| formula | space group | functional | result |
|---|---|---|---|
| WNiP | No. 189 | DFT (r2SCAN) | E_hull 52 meV/atom; atomization energy per atom 5.69 eV/atom; density of states at the Fermi energy 0.80 per eV per atom; γ_band 5.64 mJ/(mol K²); density ρ 12.45 g/cm³; spin-orbit-corrected formation energy per atom -0.335 eV/atom |
| Y5Rh | No. 12 | DFT (r2SCAN) | E_hull 86 meV/atom; atomization energy per atom 4.60 eV/atom; density of states at the Fermi energy 0.77 per eV per atom; γ_band 10.92 mJ/(mol K²); density ρ 5.22 g/cm³ |
| Ba2SnSe2S2 | No. 11 | r2SCAN+rVV10 | heat capacity Cv at 50 K 79.8 J/(mol K); heat capacity Cv at 100 K 125.3 J/(mol K); heat capacity Cv at 200 K 156.8 J/(mol K); heat capacity Cv at 298 K 165.9 J/(mol K); heat capacity Cv at 600 K 172.2 J/(mol K); heat capacity Cv at 1000 K 173.6 J/(mol K) |
| Pd2Au3Sn2 | No. 12 | DFT (r2SCAN) | E_hull 103 meV/atom; atomization energy per atom 3.75 eV/atom; density of states at the Fermi energy 0.31 per eV per atom; γ_band 5.11 mJ/(mol K²); density ρ 13.54 g/cm³; spin-orbit-corrected formation energy per atom -0.181 eV/atom |
| ZrTiPt6 | P63/mmc | DFT (r2SCAN) | E_hull 17 meV/atom; atomization energy per atom 6.56 eV/atom; density of states at the Fermi energy 0.13 per eV per atom; γ_band 2.56 mJ/(mol K²); density ρ 17.31 g/cm³; spin-orbit-corrected formation energy per atom -0.975 eV/atom |
| CaMgZn4 | No. 216 | DFT (r2SCAN) | E_hull 44 meV/atom; atomization energy per atom 1.83 eV/atom; density of states at the Fermi energy 0.34 per eV per atom; γ_band 4.86 mJ/(mol K²); density ρ 5.05 g/cm³ |
| Ca2Pd3PtSn4 | No. 115 | DFT (r2SCAN) | E_hull 39 meV/atom; atomization energy per atom 4.23 eV/atom; density of states at the Fermi energy 0.41 per eV per atom; γ_band 9.8 mJ/(mol K²); density ρ 7.96 g/cm³; spin-orbit-corrected formation energy per atom -0.704 eV/atom |
| TiRuAl2 | No. 123 | PET-OMAD-S (machine-learned potential) | lowest zone-center optical phonon frequency (negative if imaginary) 164.8 cm⁻¹; αV/3 (300 K) 8.754 10⁻⁶/K; Grüneisen coefficient at a temperature of 300 K 1.363; isobaric heat capacity Cp at T = 300 K 89.96 J/(mol K); entropy (298.15 K) 102.20 J/(mol K) |